DFT-r2SCAN run on Ti2IrCu intermetallic in P4/mmm, no. 123 finished: Drude plasma frequency = 3.80 eV, rms band velocity at the Fermi level = 2.98 ×10⁵ m/s, ρ_0 × λ = 11.8 ×10⁻¹⁶ Ω m², ħω_p,min = 3.67 eV, highest plasma frequency ω_p in any direction = 4.03 eV, resistivity × MFP along the best axis = 10.9 ×10⁻¹⁶ Ω m²
r2SCAN+rVV10 run on SrInAlTe4 (strontium indium aluminum telluride) in P4/nbm, no. 125, T = 600 K finished: median phonon MFP for thermal transport = 16 nm, v_median of heat-carrying phonons = 1.6 km/s, median lifetime of heat-carrying phonons = 8.6 ps
DFT-r2SCAN run on YMgAl intermetallic in P63/mmc, no. 194 finished: average volume per atom = 23 A^3/atom
r2SCAN+SOC run on Ca5TeSe4 in I4/m finished: depth of the split-off band below the valence-band maximum = 0.53 eV, valence-band spin-splitting energy = 0.00 meV, VB spin-splitting coefficient α = 0.00 eV Å, conduction band spin-splitting energy = 0.00 meV, SOC-induced spin-splitting parameter α (conduction band) = 0.00 eV Å
DFT-r2SCAN run on Ti2InN in P63/mmc finished: density ρ = 6.52 g/cm3, formation energy with respect to competing phases = -39 meV atom⁻¹, cohesive energy per atom = 5.34 eV/atom, DOS at E_F = 0.55 per eV per atom; vs experiment: density = 6.54 g/cm³ (theoretical density from lattice parameters)
DFT-r2SCAN run on Zr3InN (zirconium indium nitride) in C2/m, no. 12 finished: elastic shear modulus = 66.4 GPa, Young's modulus of elasticity = 170 GPa, Poisson's ratio (μ) = 0.28, density ρ = 7.16 g/cm3, bulk modulus = 126 GPa, elastic anisotropy (universal index) = 0.55
r2SCAN+SOC run on BiInAl2S6 (bismuth indium aluminum sulfide) in C2/c, no. 15 finished: intrinsic conductivity per unit relaxation time (σ/τ) at T = 900 K = 0.00020 ×10¹⁸ per Ω m s
r2SCAN+rVV10 run on C14H6CaCuN2O8 in P21/c, no. 14 finished: stiffness matrix element C46 = -4.4 GPa
r2SCAN+rVV10 run on CsCaPSe4 in P21/m finished: average Bader charge of Cs = 0.81 e, average Bader charge of Ca = 1.53 e, average Bader charge of P = 0.54 e, average Bader charge of Se = -0.72 e
DFT-r2SCAN run on Y2Mg3Cu intermetallic in P63/mmc, no. 194 finished: electric field gradient V_zz at Cu = 0.75 ×10²¹ V/m², quadrupole asymmetry parameter for copper = 0.00, absolute value of the nuclear quadrupole coupling constant of copper = 3.98 MHz, Cu NQR frequency ν_NQR (highest line) = 1.99 MHz
DFT-HSE06 run on Hf2Ti2Al3 in P6/mmm finished: theoretical energy band gap = 0.0 eV
r2SCAN+rVV10 with HSE06 band edges run on SrAl2Se4 (strontium aluminum selenide) in Cccm, no. 66, substitutional F on the Se site, 8l site at (0.24, 0.92, 0) finished: ZPL energy for hole capture by the 0 charge state = 2.64 eV, relaxation energy E_rel (hole capture, initial charge 0) = 1.30 eV, average phonon energy ⟨ħω⟩ for hole trapping at a defect of charge 0 = 22 meV, lower limit of the Huang-Rhys parameter for hole capture at q = 0 = 58.6, classical activation energy for non-radiative capture of a hole by the defect with charge 0 = 0.34 eV, emission maximum assuming radiative hole capture by a center of charge 0 = 1.34 eV
r2SCAN+rVV10 run on Ba2FeS3 (barium iron sulfide) in Pnma, no. 62, T = 600 K finished: median phonon MFP for thermal transport = 16 nm, v_median of heat-carrying phonons = 2.2 km/s, median lifetime of heat-carrying phonons = 6.4 ps
DFT-r2SCAN run on As3La2Pd4Te in P-4m2, no. 115 finished: average imaginary part of the interband relative permittivity (800–2500 nm) = 24
DFT-PBEsol run on moncheite (PtTe2) finished: average DOS within approximately ±0.4 eV of the Fermi level = 0.407 states/eV per atom, modulus of rigidity (Hill average) = 38.87 GPa, Young's modulus E in the Hill approximation = 97.24 GPa, elastic stiffness constant C11 = 160.9 GPa, elastic stiffness constant C12 = 54.47 GPa, elastic stiffness constant C13 = 39.02 GPa
DFT-HSE06 run on Ba3Lu2O6 in I4/mmm, (101) surface, ending in LuO over O, from the bulk band edges finished: E_vac − E_VBM = 4.8 eV
DFT-r2SCAN run on Cs2PbF5 in Immm finished: volume-normalised absorption cross-section of a small spherical particle in water over 400–700 nm = 0.27 μm²/μm³, volume-normalised absorption cross-section of a small spherical particle in water over 700–1350 nm = 12 μm²/μm³
DFT-HSE06 run on Cd2GeO4 in I-42m finished: θ_D from elastic constants = 260.8 K
DFT-r2SCAN run on CsUVO6 in P21/c finished: stiffness matrix element C46 = -4.7 GPa
DFT-HSE06 run on K2PbSnTe4 (potassium lead tin telluride) in I-42m, no. 121 finished: theoretical lowest direct bandgap = 1.75 eV, theoretical band gap including spin-orbit coupling = 0.68 eV, theoretical lowest direct bandgap including spin-orbit interaction = 1.52 eV
DFT-r2SCAN run on BaRhNp2S4 (barium rhodium neptunium sulfide) in Cmcm, no. 63 finished: average volume per atom = 24 A^3/atom
DFT (LDA) run on MoAl intermetallic in Fd-3m, no. 227 finished: average DOS within approximately ±0.2 eV of the Fermi level = 0.290 states/eV per atom
r2SCAN+rVV10 run on Cl6LiRbSb in P312, no. 149 finished: modulus of the Sb atomic spin moment with SO coupling = 0.19 Bohr magnetons
r2SCAN+rVV10 run on AsPSr3 in P21/c, no. 14 finished: bulk modulus B_0 = 38 GPa
DFT-r2SCAN run on Nb5MoMn4 in P4/mmm finished: partial DOS of Nb 4d states at E_F per eV and Nb atom = 0.23, partial DOS of Mo 4d states at E_F per eV and Mo atom = 0.84, partial DOS of Mn 3d states at E_F per eV and Mn atom = 0.44
r2SCAN+rVV10 run on Bi2SbTe3 in P-3m1 finished: stiffness matrix element C11 = 75.2 GPa, stiffness matrix element C12 = 20.6 GPa, stiffness matrix element C13 = 21.2 GPa, stiffness matrix element C33 = 33.6 GPa, stiffness matrix element C44 = 25.0 GPa, stiffness matrix element C14 = 13.4 GPa
mTASK run on Mg2YCu2Ge2 (magnesium yttrium copper germanide) in R-3m, no. 166 finished: average DOS within approximately ±0.4 eV of the Fermi level = 0.158 states/eV per atom
DFT-r2SCAN run on Mn3Pt12Sn intermetallic in P4/mmm, no. 123 finished: modulus of the Mn atomic spin moment with SO coupling = 4.08 Bohr magnetons, total spin moment M_spin with spin–orbit coupling (SOC) = 13.88 μB per formula unit
r2SCAN+rVV10 run on ZrTiO4 in P2/c, (11-1) surface finished: E_surf = 1.2 J/m^2
DFT-r2SCAN run on BC3Y3 in Cmcm, no. 63 finished: Drude plasma frequency = 1.53 eV, rms band velocity at the Fermi level = 3.83 ×10⁵ m/s, ρ_0 × λ = 83.2 ×10⁻¹⁶ Ω m², ħω_p,min = 1.49 eV, highest plasma frequency ω_p in any direction = 1.57 eV, resistivity × MFP along the best axis = 82.3 ×10⁻¹⁶ Ω m²
r2SCAN+rVV10 run on cubic GeTe(111) on rhombohedral Sb2TeSe2(0001) finished: work of separation = 0.461 J/m^2, shortest nearest-neighbor distance across the interface = 3.21 angstrom
r2SCAN+rVV10 run on C6H10N20O6 in P-1 finished: E_above_hull = 489 meV atom⁻¹, cohesive energy per atom = 4.34 eV/atom, density ρ = 1.90 g/cm3